DFT results

Calculations on Ti10Sn3Bi3 (space group P-62m) with r2SCAN meta-GGA yield an electrons per atom (filled shells, Ti 3d) of 3.0, a band centre from the Fermi level (filled shells, Ti 3d) of -1.42 eV, an electrons per atom (filled shells, Sn 5s) of 1.4, a band centre from the Fermi level (filled shells, Sn 5s) of -8.16 eV, an electrons per atom (filled shells, Sn 5p) of 3.2 and a band centre from the Fermi level (filled shells, Sn 5p) of -3.05 eV. With r2SCAN meta-GGA, we obtain for La$_3$Pt$_8$In (space group #160) an electrons per atom (filled shells, La 5d) of 2.2, a band centre from the Fermi level (filled shells, La 5d) of -3.51 eV, an electrons per atom (filled shells, La 4f) of 0.2, a band centre from the Fermi level (filled shells, La 4f) of -2.54 eV, an electrons per atom (filled shells, Pt 5d) of 8.9 and a band centre from the Fermi level (filled shells, Pt 5d) of -3.50 eV. Calculations on K$_2$TlF$_5$ (space group #62) with r2SCAN meta-GGA yield an electrons per atom (filled shells, K 3p) of 6.0, a band centre from the valence band top (filled shells, K 3p) of -9.17 eV, an electrons per atom (filled shells, Tl 6s) of 0.7, a band centre from the valence band top (filled shells, Tl 6s) of -4.07 eV, an electrons per atom (filled shells, Tl 6p) of 0.5 and a band centre from the valence band top (filled shells, Tl 6p) of -2.02 eV. With r²SCAN+U, we obtain for Ag$_2$NiSnF$_8$ (space group #10) an electrons per atom (filled shells, Sn 5p) of 0.7, a band centre from the valence band top (filled shells, Sn 5p) of -6.25 eV, an electrons per atom (filled shells, F 2p) of 5.7 and a band centre from the valence band top (filled shells, F 2p) of -4.52 eV. With r2SCAN meta-GGA, we obtain for ZrTi$_2$InN (space group #123) an electrons per atom (filled shells, Zr 4d) of 3.1, a band centre from the Fermi level (filled shells, Zr 4d) of -2.35 eV, an electrons per atom (filled shells, Ti 3d) of 2.7, a band centre from the Fermi level (filled shells, Ti 3d) of -1.95 eV, an electrons per atom (filled shells, In 5s) of 1.1 and a band centre from the Fermi level (filled shells, In 5s) of -6.65 eV. With r2SCAN meta-GGA, we obtain for Ca$_4$Co$_2$NiC$_5$ (space group #12) an electrons per atom (filled shells, Co 3d) of 7.9, a band centre from the Fermi level (filled shells, Co 3d) of -1.46 eV, an electrons per atom (filled shells, Ni 3d) of 8.7, a band centre from the Fermi level (filled shells, Ni 3d) of -1.81 eV, an electrons per atom (filled shells, C 2p) of 3.5 and a band centre from the Fermi level (filled shells, C 2p) of -4.40 eV. With r2SCAN meta-GGA, we obtain for Mg$_2$GaSbN$_4$ (space group #31) an electrons per atom (filled shells, Ga 4s) of 0.8, a band centre from the valence band top (filled shells, Ga 4s) of -7.75 eV, an electrons per atom (filled shells, Ga 4p) of 1.0, a band centre from the valence band top (filled shells, Ga 4p) of -3.11 eV, an electrons per atom (filled shells, Sb 5s) of 1.1 and a band centre from the valence band top (filled shells, Sb 5s) of -10.34 eV. With r²SCAN+rVV10, we obtain for C14H12BrNO4 (space group C2) an electrons per atom (filled shells, N 2p) of 3.9, a band centre from the valence band top (filled shells, N 2p) of -7.14 eV, an electrons per atom (filled shells, Br 4p) of 5.0 and a band centre from the valence band top (filled shells, Br 4p) of -2.19 eV. With r²SCAN+rVV10, we obtain for Al$_2$Se$_3$ (space group #9) an electrons per atom (filled shells, Al 3p) of 1.6, an electrons per atom (filled shells, Se 4p) of 4.6 and a band centre from the valence band top (filled shells, Se 4p) of -2.55 eV. Calculations on Sc$_3$Mo$_2$Si$_3$ (space group #193) with r2SCAN meta-GGA yield an electrons per atom (filled shells, Sc 3d) of 2.0, a band centre from the Fermi level (filled shells, Sc 3d) of -1.56 eV, an electrons per atom (filled shells, Mo 4d) of 5.4, a band centre from the Fermi level (filled shells, Mo 4d) of -2.47 eV, an electrons per atom (filled shells, Si 3p) of 3.0 and a band centre from the Fermi level (filled shells, Si 3p) of -3.03 eV. With r2SCAN meta-GGA, we obtain for Zr$_2$MnIr$_3$ (space group #166) an electrons per atom (filled shells, Zr 4d) of 3.0, a band centre from the Fermi level (filled shells, Zr 4d) of -2.73 eV, an electrons per atom (filled shells, Mn 3d) of 5.6, a band centre from the Fermi level (filled shells, Mn 3d) of -2.82 eV, an electrons per atom (filled shells, Ir 5d) of 7.9 and a band centre from the Fermi level (filled shells, Ir 5d) of -3.46 eV. Calculations on La3Ir8Sn (space group R3m) with r2SCAN meta-GGA yield an electrons per atom (filled shells, La 5d) of 2.3, a band centre from the Fermi level (filled shells, La 5d) of -3.03 eV, an electrons per atom (filled shells, La 4f) of 0.3, a band centre from the Fermi level (filled shells, La 4f) of -1.84 eV, an electrons per atom (filled shells, Ir 5d) of 7.9 and a band centre from the Fermi level (filled shells, Ir 5d) of -2.62 eV.